Simulation summary

Within Stillinger-Weber (force field), HgZnCd4Te6 (space group Pm) is found to have a unit cell volume (12 atoms) of 395.2 Å³ and a volume per atom of 32.93 Å³.